First-principles data

According to r2SCAN, KNaB2Te2O10 in Pna21 has a unit cell volume of 753.3 Å³, a number of atoms in the cell of 64 and a volume per atom of 11.77 Å³.